Simulation summary

1. MgNa2Cl4 (space group Cmmm, #65): r2SCAN+D4 conventional cell volume (14 atoms) 331.4 Å³, volume per atom 23.67 Å³
2. aluminium oxychloride (space group Pmmn, #59): PET-MAD (a learned potential that was trained on r2SCAN), at its own relaxed structure and not DFT's conventional cell volume 91.50 Å³, number of formula units Z 2
3. AgMgZn2Se4 (space group I-42m): r2SCAN+rVV10 conventional cell volume 384.6 Å³, number of formula units Z 2
4. AgNb3 (space group Pm-3m, #221): PET-OMat-S (machine-learned potential) conventional cell volume 72.60 Å³, number of formula units Z 1, volume per atom 18.15 Å³